Q: What does optB88-vdW give for tetragonal AlAuPt2 in #123?
A: The unit cell volume is 63.39 Å³ and the number of atoms in the cell is 4.

Q: What does r²SCAN+rVV10 give for hexagonal LuCsO2 in #194?
A: The unit cell volume (Z = 2) is 140.2 Å³.

Task: estimate the r²SCAN result for triclinic CuGe12Si16P3 in #1.
Answer: unit cell volume 661.8 Å³ and number of atoms in the cell 32

Q: What does GGA-PBEsol give for monoclinic SnLiKS2 in #12?
A: The unit cell volume (20 atoms) is 517.8 Å³.

Q: What does r²SCAN give for ScHf2CN2 in Pmma?
A: The unit cell volume is 283.7 Å³, the number of atoms in the cell is 24 and the volume per atom is 11.82 Å³.

Q: What does LDA give for hexagonal AlB2As3 in #187?
A: The unit cell volume (12 atoms) is 206.5 Å³.

Q: What does GGA-PBEsol give for tetragonal AlGa2YAs4 in #121?
A: The unit cell volume is 403.7 Å³ and the number of formula units Z is 2.

Task: estimate the r²SCAN+U+rVV10 result for Pb3TiO4 in Pm.
Answer: unit cell volume (32 atoms) 549.8 Å³ and volume per atom 17.18 Å³

Q: What does GFN1-xTB (tight binding) give for rhombohedral Al2In3P3As2 in #160?
A: The unit cell volume (hexagonal axes) is 734.3 Å³, the number of atoms in the cell is 30 and the volume per atom is 24.48 Å³.

Task: estimate the r²SCAN result for Chevrel-phase lead molybdenum sulfide.
Answer: unit cell volume (hexagonal axes) 867.1 Å³, number of atoms in the cell 45 and volume per atom 19.27 Å³

Q: What does r²SCAN+rVV10 give for tetragonal ZrScO in #129?
A: The unit cell volume (6 atoms) is 90.69 Å³.

Q: What does r²SCAN give for cubic Ga4NaF12 in #204?
A: The unit cell volume is 435.9 Å³ and the number of formula units Z is 2.

Task: estimate the SevenNet-l3i5 (machine-learned potential) result for orthorhombic NbTa3Sr4O14 in #38.
Answer: unit cell volume 636.8 Å³ and number of formula units Z 2

Task: estimate the PET-OMAD-S (machine-learned potential) result for half-Heusler lanthanum platinum bismuthide.
Answer: unit cell volume 325.9 Å³ and number of formula units Z 4

Q: What does r²SCAN give for A15 GaMo3?
A: The unit cell volume is 120.5 Å³, the number of atoms in the cell is 8 and the volume per atom is 15.06 Å³.

Task: estimate the r²SCAN+rVV10 result for Y2Sb2O in C2/m.
Answer: unit cell volume (20 atoms) 490.0 Å³

Q: What does r²SCAN give for monoclinic Al5Ga6Mg in #12?
A: The unit cell volume is 406.3 Å³, the number of atoms in the cell is 24 and the volume per atom is 16.93 Å³.

Task: estimate the r²SCAN result for GdBiF6 in Amm2.
Answer: unit cell volume (Z = 2) 208.2 Å³ and volume per atom 13.01 Å³

Q: What does r²SCAN give for tetragonal GaBF4 in #121?
A: The unit cell volume is 184.0 Å³, the number of atoms in the cell is 12 and the volume per atom is 15.33 Å³.

Task: estimate the GGA-PBE result for rhombohedral Mn3MgLi2O8 in #166.
Answer: unit cell volume (hexagonal axes, 42 atoms) 423.1 Å³ and volume per atom 10.07 Å³

Task: estimate the GGA-PBEsol result for hexagonal Au6CSi2 in #189.
Answer: unit cell volume 146.3 Å³ and number of formula units Z 1

Task: estimate the HSE result for tetragonal In2SeS2 in #109.
Answer: unit cell volume 634.6 Å³ and number of formula units Z 4

Task: estimate the WC result for hexagonal InV4C2As in #187.
Answer: unit cell volume 99.17 Å³ and number of atoms in the cell 8

Task: estimate the PET-OMat-S (machine-learned potential) result for trigonal Mo3Ti3C4 in #156.
Answer: unit cell volume (Z = 1) 123.4 Å³

Task: estimate the PBE+U result for orthorhombic TaVSr4O8 in #65.
Answer: unit cell volume (28 atoms) 407.7 Å³ and volume per atom 14.56 Å³

Q: What does SevenNet-0 (machine-learned potential) give for rhombohedral GaInAsSb in #160?
A: The unit cell volume (hexagonal axes, 12 atoms) is 357.6 Å³.

Q: What does r²SCAN give for tetragonal Rh4ZrY3 in #123?
A: The unit cell volume (Z = 1) is 155.4 Å³.

Task: estimate the HSE result for monoclinic Ta2Mg4O9 in #14.
Answer: unit cell volume 631.2 Å³ and number of formula units Z 4

Task: estimate the r²SCAN result for monoclinic PaSmSr2O6 in #14.
Answer: unit cell volume 320.0 Å³ and number of atoms in the cell 20

Task: estimate the r²SCAN result for Y(SH)3 in P63/m.
Answer: unit cell volume 222.3 Å³ and number of formula units Z 2

Q: What does r²SCAN give for tetragonal GaZnAg6 in #123?
A: The unit cell volume (8 atoms) is 133.5 Å³.

Q: What does r²SCAN give for trigonal SnGePb4 in #164?
A: The unit cell volume is 447.7 Å³ and the number of formula units Z is 2.